Calculations on K3CuC4N4 in R3c with PET-OMat-S (machine-learned potential) yield a cell volume (hexagonal axes) of 1444 Å³ and a number of atoms in the cell of 72. Calculations on GeBrCl in Pnma with r2SCAN+rVV10 yield a unit-cell volume of 325.6 Å³ and a number of formula units Z of 4. Calculations on zinc-blende InSb in F-43m with HSE06 yield a unit-cell volume (Z = 4) of 280.1 Å³. With HSE06, we obtain for LuHf4O3 in R-3m a volume of the conventional unit cell (hexagonal axes, 24 atoms) of 353.5 Å³. With HSE06, we obtain for ordered CoGa0.75Al0.25 in R-3m a unit cell volume (hexagonal axes, 24 atoms) of 272.3 Å³. With r2SCAN, we obtain for Li4Ge3 in Immm a cell volume of 215.3 Å³, a number of atoms in the cell of 14 and a volume per atom of 15.38 Å³. With r2SCAN+rVV10, we obtain for KNaPtS2 in Cmc2_1 a unit cell volume (Z = 4) of 437.0 Å³ and a volume per atom of 21.85 Å³. Calculations on LiMgCr3VO8 in R3m with r2SCAN+U yield a conventional cell volume (hexagonal axes, Z = 3) of 428.4 Å³. Calculations on SrCdSn2P4 in I-4 with PBEsol yield a cell volume V of 441.5 Å³ and a number of atoms in the cell of 16. With r2SCAN, we obtain for Cd6S5Se in Pmm2 a cell volume of 311.2 Å³ and a number of atoms in the cell of 12. Calculations on berlinite-type GaPO4 with SevenNet-0 (machine-learned potential) yield a unit cell volume of 246.0 Å³, a number of formula units Z of 3 and a volume per atom of 13.67 Å³. With HSE06, we obtain for TaW2Ru in C2/m a volume of the conventional unit cell of 125.4 Å³ and a number of formula units Z of 2. Calculations on YGaO3 in Pcca with PBEsol yield a volume of the unit cell (20 atoms) of 248.9 Å³. Calculations on GeHfO4 in P6_3mc with SevenNet-0+D3(BJ) (machine-learned potential) yield a unit cell volume of 305.8 Å³, a number of atoms in the cell of 12 and a volume per atom of 25.49 Å³. Calculations on SrCaPb2O6 in R3 with r2SCAN yield a unit-cell volume (hexagonal axes, 30 atoms) of 453.9 Å³. Calculations on LiAg2TaTe4 in I222 with r2SCAN+rVV10 yield a cell volume (16 atoms) of 464.3 Å³. With PET-OMAD-S (machine-learned potential), we obtain for ordered Cd0.5Zn0.5O in P3m1 a volume of the unit cell of 55.39 Å³ and a number of atoms in the cell of 4. With r2SCAN+D4, we obtain for C4H2O2SCl2 in C2/c a unit cell volume of 659.6 Å³, a number of formula units Z of 4 and a volume per atom of 14.99 Å³. Calculations on MnPt5Zn4 in P4/mmm with HSE06 yield a unit cell volume of 144.8 Å³ and a number of formula units Z of 1. Calculations on TaSbO5 in Pm with MACE-MPA-0 (machine-learned potential) (remark: doubtful) yield a unit cell volume (7 atoms) of 99.66 Å³. With SevenNet-0 (machine-learned potential), we obtain for Ti4GaSn in P-6m2 a unit cell volume of 104.7 Å³, a number of atoms in the cell of 6 and a volume per atom of 17.44 Å³. With SevenNet-l3i5+D3(BJ) (machine-learned potential), we obtain for WMo3S8 in Pm a cell volume V of 207.6 Å³ and a number of formula units Z of 1. With HSE06+D3, we obtain for CuInSiTe4 in I-4 a unit cell volume of 413.0 Å³, a number of formula units Z of 2 and a volume per atom of 29.50 Å³. With HSE06, we obtain for GaAl3As4 in P-43m a cell volume V of 183.2 Å³, a number of formula units Z of 1 and a volume per atom of 22.90 Å³. With PBEsol, we obtain for alpha-cristobalite SiO2 in P4_12_12 a volume of the conventional unit cell (12 atoms) of 179.2 Å³ and a volume per atom of 14.93 Å³. Calculations on YbZnSn in P6_3mc with PBEsol yield a cell volume V of 131.6 Å³ and a number of atoms in the cell of 6. Calculations on BaSrNF in R3m with PBE yield a conventional cell volume (hexagonal axes, Z = 3) of 263.9 Å³. With SevenNet-0 (machine-learned potential), we obtain for LaTiFe4Si4 in C2/m a unit cell volume of 289.0 Å³ and a number of formula units Z of 2. Calculations on BaCaZnSb2 in Cmc2_1 with PBEsol yield a volume of the conventional unit cell of 606.7 Å³ and a number of formula units Z of 4. Calculations on Cs5NiO2(O2)2 in P-1 with r2SCAN+U yield a unit-cell volume (24 atoms) of 586.8 Å³. Calculations on GaB2N3 in P-6m2 with r2SCAN+D3(BJ) yield a unit cell volume (12 atoms) of 130.9 Å³. With rVV10, we obtain for 1T-HfTe2 in P-3m1 a cell volume (3 atoms) of 94.67 Å³ and a volume per atom of 31.56 Å³.